Calculated properties

Task: estimate the DFT-r2SCAN result for Sc3SeS3 (I4132).
Answer: Re ε_r at 633 nm wavelength 6.0 and dielectric loss factor ε″ at 633 nm wavelength 1.5